DFT results

r2SCAN run on V3Ni2N in P4132 finished: atomic volume = 10.7 Å³ per atom
HSE06 run on BiMg2VO6 in Cmcm finished: calculated energy gap = 4.69 eV
HSE06 run on NdZnSbO in P4/nmm (remark: 4f moments left out) finished: magnetic moment per atom = 0.00 μB/atom
HSE06 + spin-orbit coupling run on KMo3Se3 in P63/m finished: thermoelectric power of the undoped crystal parallel to the a axis at 300 K = 14 μV K⁻¹, thermoelectric power of the undoped crystal parallel to the a axis at 600 K = 9 μV K⁻¹, thermoelectric power of the undoped crystal parallel to the a axis at 900 K = -40 μV K⁻¹, thermopower S (undoped, c direction, 300 K) = -2 μV K⁻¹, thermopower S (undoped, c direction, 600 K) = -3 μV K⁻¹, thermopower S (undoped, c direction, 900 K) = -4 μV K⁻¹
r2SCAN run on BaAg2MgV2O8 in P-3 finished: non-SOC r2SCAN band gap = 3.26 eV
r2SCAN with HSE06 band edges run on DyBi2O4I in P4/mmm, I_{O}, under the most favorable growth conditions for the defect finished: E_form (EF at midgap) = 4.63 eV
r2SCAN run on ScTaO4 in P21/c finished: highest infrared-active longitudinal optical mode frequency = 785 cm-1
r2SCANh run on Sr2SeTe in P4/mmm finished: calculated energy gap = 2.84 eV